Computed values

monoclinic Cu2 F8 Pd1 in C2/m was studied in r2SCAN+rVV10, where its magnetic moment equals 0.00 μB/formula unit.